With DFT-LDA, we obtain for a Br$_\text{I}$ center in Ag$_2$BeI$_4$ (space group No. 121) (5% Br-doped) a calculated widest band gap in the vicinity of the Fermi level of 2.145 eV and a calculated gap between the highest occupied and lowest unoccupied levels of 2.145 eV.
Calculations on P substituting for Se in chalcopyrite AgAlSe2 (space group I-42d) (1 in 16) with DFT (PBEsol) yield a calculated widest band gap in the vicinity of the Fermi level of 0.968 eV and a calculated gap between the highest occupied and lowest unoccupied levels of 0.047 eV. In experiments on undoped AgAlSe2 (chalcopyrite, I-42d), the band gap is 2.55 eV.
Calculations on a Hg$_\text{Na}$ center (site 2 of 2) in BiNa$_2$O$_6$Ta (space group No. 146) (1 of 8 replaced) with HSE06 hybrid DFT yield a calculated widest band gap in the vicinity of the Fermi level of 2.233 eV and a calculated gap between the highest occupied and lowest unoccupied levels of 0.000 eV.
Calculations on a P$_\text{O}$ center (site 1 of 2) in La$_2$O$_6$PbTi (space group No. 146) (1 of 24 replaced) with HSE06 hybrid DFT (remark: doubtful) yield a calculated widest band gap in the vicinity of the Fermi level of 1.509 eV.
Calculations on a Cl$_\text{N}$ center in rock salt aluminium nitride (6.25% Cl-doped) with HSE06 hybrid DFT (remark: doubtful: the moment doesn't fit the electron count, so bands are partly filled on this k-mesh) yield a calculated widest band gap in the vicinity of the Fermi level of 3.849 eV, a calculated gap between the highest occupied and lowest unoccupied levels of 0.000 eV, a net magnetic moment of the simulation cell (spin only) of 1.5 μ_B and a highest spin moment of any atom of 0.093 μ_B. In experiments on undoped AlN (wurtzite, P63mc), the band gap is 6.2 eV (298 K).
With MS-B86bl, we obtain for a Rh$_\text{Pt}$ center in HfPt$_4$Sb$_4$Zr$_2$ (space group No. 42) (1 of 12 replaced) a calculated widest band gap in the vicinity of the Fermi level of 0.874 eV and a calculated gap between the highest occupied and lowest unoccupied levels of 0.000 eV.
Calculations on a Ge$_\text{Si}$ center in gittinsite (CaO$_7$Si$_2$Zr) (1 of 6 replaced) with HSE06 hybrid DFT yield a calculated widest band gap in the vicinity of the Fermi level of 6.619 eV and a calculated gap between the highest occupied and lowest unoccupied levels of 6.619 eV.
Calculations on kesterite-type CZGS with DFT-LDA yield a calculated widest band gap in the vicinity of the Fermi level of 0.617 eV and a calculated gap between the highest occupied and lowest unoccupied levels of 0.617 eV. In experiments on it, the optical gap is 1.85 eV (kesterite, powder, 298 K, direct-transition Tauc plot, synthesized with 5% sulfur excess, diffuse reflectance).
Calculations on an As$_\text{S}$ center (site 5 of 5) in ordered Mg$_{0.375}$Zn$_{0.625}$S$_{0.625}$Te$_{0.375}$ (space group No. 156) (1 of 15 replaced) with HSE06 hybrid DFT yield a calculated widest band gap in the vicinity of the Fermi level of 1.574 eV and a calculated gap between the highest occupied and lowest unoccupied levels of 0.000 eV.
Calculations on ordered GaTe$_{0.125}$Se$_{0.375}$S$_{0.5}$ (space group No. 8) with HSE06+D3(BJ) yield a calculated widest band gap in the vicinity of the Fermi level of 1.863 eV and a calculated gap between the highest occupied and lowest unoccupied levels of 1.863 eV.
Calculations on AuNaPbTe$_2$ (space group No. 2) with HSE06 hybrid DFT yield a calculated widest band gap in the vicinity of the Fermi level of 1.474 eV and a calculated gap between the highest occupied and lowest unoccupied levels of 1.474 eV.
With rMS-RPBEl, we obtain for a neutral P-on-As antisite (next to 4 In) in In7GaP4As4 (space group Pmm2) (32-atom cell) a calculated widest band gap in the vicinity of the Fermi level of 0.438 eV and a calculated gap between the highest occupied and lowest unoccupied levels of 0.438 eV.
Calculations on a neutral v$_\text{Ga}$ center (site 5 of 8) in ordered GaTe$_{0.125}$Se$_{0.625}$S$_{0.25}$ (space group No. 156) (cell size N$_{atoms}$ = 48) with r2SCAN+D3(BJ) yield a calculated widest band gap in the vicinity of the Fermi level of 0.892 eV and a calculated gap between the highest occupied and lowest unoccupied levels of 0.000 eV.
Calculations on I substituting for Se in Cd3SeTe2 (space group Cc) (1 in 6) with vdW-DF2 yield a calculated widest band gap in the vicinity of the Fermi level of 0.300 eV and a calculated gap between the highest occupied and lowest unoccupied levels of 0.000 eV.
Calculations on a Sb$_\text{Pb}$ center (site 1 of 2) in MgPb$_4$S$_5$ (space group No. 12) (1 of 12 replaced) with HSE06 hybrid DFT yield a calculated widest band gap in the vicinity of the Fermi level of 0.465 eV and a calculated gap between the highest occupied and lowest unoccupied levels of 0.000 eV.
With DD-r2SCANH, we obtain for a Nb$_\text{Te}$ center (6-fold site) in O$_9$Te$_4$ (space group No. 148) (1 of 8 replaced) (remark: doubtful: a missing or small moment may come from starting with too little spin, or none) a calculated widest band gap in the vicinity of the Fermi level of 3.654 eV, a calculated gap between the highest occupied and lowest unoccupied levels of 0.000 eV, a net magnetic moment of the simulation cell (spin only) of 0.000 μ_B and a highest spin moment of any atom of 0.000 μ_B.
With N12, we obtain for Al4CO4 (space group Cmc21) a calculated widest band gap in the vicinity of the Fermi level of 4.162 eV and a calculated gap between the highest occupied and lowest unoccupied levels of 4.162 eV.
With HSE06 hybrid DFT, we obtain for Ge substituting for Al (site 2 of 7) in Al7P3As4 (space group R3m) (1 in 21) a calculated widest band gap in the vicinity of the Fermi level of 1.638 eV and a calculated gap between the highest occupied and lowest unoccupied levels of 0.000 eV.
With DD-r2SCANH, we obtain for SnB4O7 (space group Pmn21) a calculated widest band gap in the vicinity of the Fermi level of 5.809 eV and a calculated gap between the highest occupied and lowest unoccupied levels of 5.809 eV.
With DFT (PBEsol), we obtain for Cd$_5$MgSe$_2$Te$_4$ (space group No. 156) a calculated widest band gap in the vicinity of the Fermi level of 0.429 eV and a calculated gap between the highest occupied and lowest unoccupied levels of 0.429 eV.
Calculations on a S$_\text{As}$ center in AsCuTe$_3$ (space group No. 4) (1 of 8 replaced) with HSE06 hybrid DFT (remark: doubtful) yield a calculated widest band gap in the vicinity of the Fermi level of 0.582 eV and a calculated gap between the highest occupied and lowest unoccupied levels of 0.000 eV.
With DFT (PBEsol), we obtain for wolframite-type ScTaO4 (space group P2/c) a calculated widest band gap in the vicinity of the Fermi level of 4.138 eV and a calculated gap between the highest occupied and lowest unoccupied levels of 4.138 eV.
With BLYP, we obtain for Cs2BrClF2 (space group I4mm) a calculated widest band gap in the vicinity of the Fermi level of 2.843 eV and a calculated gap between the highest occupied and lowest unoccupied levels of 2.843 eV.
Calculations on a neutral S$_\text{Se}$ center (next to 4 Zn) in HgS$_4$Se$_2$Zn$_5$ (space group No. 1) (cell size N$_{atoms}$ = 24) with HSE06 hybrid DFT yield a calculated widest band gap in the vicinity of the Fermi level of 1.910 eV and a calculated gap between the highest occupied and lowest unoccupied levels of 1.910 eV.
With HSE06 hybrid DFT, we obtain for a P$_\text{O}$ center (next to 1 Ca, 1 Te and 1 Zr) in CaO$_8$TeZr$_2$ (space group No. 65) (1 of 16 replaced) a calculated widest band gap in the vicinity of the Fermi level of 2.125 eV, a calculated gap between the highest occupied and lowest unoccupied levels of 2.125 eV, a net magnetic moment of the simulation cell (spin only) of 1 μ_B and a highest spin moment of any atom of 0.190 μ_B.
With DFT-LDA, we obtain for Pb substituting for Zn in ilmenite-type ZnGeO3 (space group R-3) (1 in 8) a calculated widest band gap in the vicinity of the Fermi level of 1.362 eV and a calculated gap between the highest occupied and lowest unoccupied levels of 1.362 eV.
Calculations on a neutral Se$_\text{i}$ center in Pb$_3$SSe$_3$Sn (space group No. 38) (cell size N$_{atoms}$ = 32) with HSE06 hybrid DFT (remark: doubtful: the cells may differ in a second way, such as a distortion that only some of them made, so their differences needn't come from the stated change) yield a calculated widest band gap in the vicinity of the Fermi level of 0.296 eV and a calculated gap between the highest occupied and lowest unoccupied levels of 0.296 eV.
Calculations on B substituting for Ni in Ba3NiO4 (space group R-3c) (1 in 4) with r2SCAN meta-GGA (remark: doubtful: the run may have ended in a false, metastable or unconverged electronic or spin state) yield a calculated widest band gap in the vicinity of the Fermi level of 1.075 eV and a calculated gap between the highest occupied and lowest unoccupied levels of 0.000 eV.
With HSE06 hybrid DFT, we obtain for a Pb$_\text{Ge}$ center in scheelite hafnium germanate (1 of 4 replaced) a calculated widest band gap in the vicinity of the Fermi level of 4.569 eV and a calculated gap between the highest occupied and lowest unoccupied levels of 4.569 eV.
With r2SCAN50, we obtain for Cl$_6$LuNa$_3$ (space group No. 148) a calculated widest band gap in the vicinity of the Fermi level of 9.796 eV and a calculated gap between the highest occupied and lowest unoccupied levels of 9.796 eV.
Calculations on IrNiO$_6$Sr$_3$ (space group No. 167) with AK13 yield a calculated widest band gap in the vicinity of the Fermi level of 0.662 eV and a calculated gap between the highest occupied and lowest unoccupied levels of 0.217 eV.
Calculations on a Sc$_\text{Ca}$ center in CaO$_5$V$_2$ (space group No. 11) (1 of 4 replaced) with r2SCAN meta-GGA yield a calculated widest band gap in the vicinity of the Fermi level of 0.774 eV and a calculated gap between the highest occupied and lowest unoccupied levels of 0.000 eV.